compound	symmetry	system	method	remark	result
PtCdGeO₅	C2/c	substitutional In impurity at the Cd site	r²SCAN with HSE06 band edges	further charges may be stable	emission width at 300 K (hole capture at charge 0) 0.56 eV
double perovskite NbDySr₂O₆	-	substitutional Ti impurity at the Nb site	r²SCAN with HSE06 band edges	further charges may be stable	emission width at 300 K (electron capture at charge 0) 0.68 eV
RbSbS₂	P1̄	S monovacancy, 2i Wyckoff site with reduced coordinates (0.33, 0.98, 0.37)	r²SCAN+rVV10 with HSE06 band edges	further charges may be stable	emission width at 300 K (electron capture at charge +1) 0.43 eV
ZnSr₂O₃	Pnma	O interstitial	r²SCAN with HSE06 band edges	further charges may be stable	emission width at 300 K (hole capture at charge -2) 0.59 eV
Pt₃Mg₂O₈	C2/m	substitutional F impurity at the O site, 4i Wyckoff site with reduced coordinates (0.4, 0, 0.63)	r²SCAN with HSE06 band edges	further charges may be stable	emission width at 300 K (electron capture at charge +1) 0.53 eV
GaAl7O12	R-3	interstitial Al	HSE06	further charges may be stable	emission width at 300 K (hole capture at charge +2) 1.00 eV